| Formula | Symmetry | Case | Functional | Remark | Result |
|---|---|---|---|---|---|
| monoclinic Y₃LuO₆ | C2 | - | HSE06 hybrid DFT | - | theoretical band gap 5.59 eV |
| orthorhombic NpBa₃N₄ | Pmn2₁ | - | r2SCAN shifted to the HSE06 gap | - | n_∞ 2.54; electronic contribution to the dielectric constant 6.45; refractive index n (λ = 589 nm) 2.84; long-wavelength birefringence 0.125; Δn at 589 nm 0.131; direct absorption edge (α = 1 μm⁻¹) 2.18 eV |
| monoclinic Sn₂TeSe₆ | C2/m | - | r2SCAN and r2SCAN+rVV10 | - | electronic contribution to the dielectric constant 12.3; ionic dielectric constant 24.0; optical index n 3.50; linear birefringence 0.961; reflectivity below the band gap 0.309; electronic polarizability α_e 45.8 Å³ per formula unit |
| trigonal CaSbAsO₆ | P3̄1c | - | r2SCAN meta-GGA | - | 298 K rms displacement ⟨u_c²⟩^(1/2) of oxygen atoms 0.083 Å; O RMS displacement ⊥ c at 298 K 0.076 Å |
| tetragonal Sn₂MoNb₄Si | I4/mcm | - | r2SCAN meta-GGA | - | Mo quadrupolar coupling magnitude 3.07 MHz; position of the highest-frequency peak in the molybdenum NQR spectrum 0.920 MHz; Sn-site V_zz 10.2 ×10²¹ V/m²; tin electric field gradient (EFG) asymmetry parameter 0.24; Si-site V_zz 3.89 ×10²¹ V/m²; silicon electric field gradient (EFG) asymmetry parameter 0.00 |
| monoclinic Pd₈SrP₂ | C2/m | - | r2SCAN meta-GGA | - | strontium 4d density of states at the Fermi energy per eV per strontium atom 0.18; palladium 4d density of states at the Fermi energy per eV per palladium atom 0.29; phosphorus 3p density of states at the Fermi energy per eV per phosphorus atom 0.40 |
| orthorhombic W₂UK₂O₁₀ | Pnma | - | HSE06 hybrid DFT | - | theoretical band gap 4.02 eV |
| orthorhombic HfScLiRbO₃N | Pmma | - | HSE06 hybrid DFT | - | theoretical minimum direct energy gap 3.79 eV |
| chalcopyrite GaCuS₂ | - | neutral copper monovacancy, Cu-rich | r2SCAN+rVV10 | - | E_form 0.60 eV |
| A-type Lu2O3 | P-3m1 | - | DFT (PBEsol) | - | maximum zone-centre vibrational frequency of the computational cell 614.7 cm-1 |
| rhombohedral Ce₃LaRb₄S₈ | R3̄m | at 600 K | r2SCAN+rVV10 | - | ω at 50% κ_ph accumulation 48 cm-1; ω at 90% κ_ph accumulation 99 cm-1 |
| Al2HfSe5 | P21/m | - | r2SCAN+rVV10 | - | mass per unit volume 5.42 g/cc; energy relative to the most stable decomposition products 19 meV/atom; energy of cohesion 4.64 eV per atom |
| LiLa2TaO6 | P21/c | holes | HSE06 + spin-orbit coupling | - | maximum PF/τ at 300 K 18 ×10¹⁰ W/(m K² s); maximum PF/τ at 600 K 18 ×10¹⁰ W/(m K² s); maximum PF/τ at 900 K 17 ×10¹⁰ W/(m K² s) |
| Ba2Nb2O7 | C2/m | - | r2SCAN meta-GGA | - | Nb quadrupolar coupling magnitude 38.0 MHz; position of the highest-frequency peak in the niobium NQR spectrum 6.31 MHz |
| tetragonal Ga₄Zn₃RhLa₂ | P4̄m2 | - | r2SCAN meta-GGA | - | bandwidth of hyperbolic dispersion 0.00 eV; mean imaginary dielectric constant ε₂ due to interband transitions at wavelengths of 800 to 2500 nm 36 |
| ScMn2Pd8 | C2/m | - | r2SCAN meta-GGA | - | average QTAIM charge of Sc 1.67 e; average QTAIM charge of Mn 0.89 e; average QTAIM charge of Pd -0.43 e |
| Zn2Sn2SbAs3 | C2 | holes | r2SCAN + spin-orbit coupling | The undoped crystal's own electrons and holes change the coefficient by 10 μV/K or more up to 10¹⁸ per cm³ at 300 K, up to 10¹⁹ at 600 K and up to 10¹⁹ at 900 K, and the second set's often at heavier doping and lower temperature too. Those values, of which some even have their sign reversed, hang on the gap, and on giving electrons and holes the same relaxation time. r2SCAN usually makes a gap too narrow. HSE06 gives these bands a gap of 0.46 eV | maximum power factor divided by relaxation time at 300 K with a Seebeck coefficient magnitude of at least 100 μV/K 4.6 ×10¹⁰ W/(m K² s); maximum power factor divided by relaxation time at 600 K with a Seebeck coefficient magnitude of at least 100 μV/K 21 ×10¹⁰ W/(m K² s); maximum power factor divided by relaxation time at 900 K with a Seebeck coefficient magnitude of at least 100 μV/K 48 ×10¹⁰ W/(m K² s) |
| X2-Sc2SiO5 | C2/c | - | r2SCAN meta-GGA | - | Si–O nearest-neighbor distance 1.62 Å; Sc–O nearest-neighbor distance 2.00 Å |
| tetragonal Al₄Fe₃ | I4/mmm | - | r2SCAN meta-GGA | - | ε″ (interband, 0.5 eV) 18; ε″ (interband, 0.75 eV) 18; ε″ (interband, 1 eV) 18; ε″ (interband, 1.25 eV) 18; ε″ (interband, 1.5 eV) 19; ε″ (interband, 2 eV) 20 |
| hexagonal Fe₃Ge₂ | P6̄m2 | - | r2SCAN meta-GGA | - | rigidity modulus 54 GPa |
| Mg2ZrRh4Sn | P4/mmm | - | r2SCAN meta-GGA | - | average QTAIM atomic volume of Mg 5.2 Å³; average QTAIM atomic volume of Zr 12.8 Å³; average QTAIM atomic volume of Rh 21.6 Å³; average QTAIM atomic volume of Sn 16.9 Å³ |
| orthorhombic Rh₄La₃Si₄ | Immm | - | r2SCAN meta-GGA | - | shortest Si–Si bond length 2.40 Å; Rh–Si nearest-neighbor distance 2.42 Å; La–Rh nearest-neighbor distance 3.14 Å; La–Si nearest-neighbor distance 3.16 Å |
| trigonal SnGe₄C | P3m1 | - | r2SCAN meta-GGA | - | minimum optical phonon frequency ω_min at the Γ point (imaginary modes negative) 49.43 cm-1 |
| cubic InRhTiMg | F4̄3m | - | PBEsol on HSE06 bands + spin-orbit coupling | - | isotropically averaged electron mobility μ_e at 300 K 47.99 cm² V⁻¹ s⁻¹; hole mobility at 300 K averaged over x, y and z 26.90 cm² V⁻¹ s⁻¹ |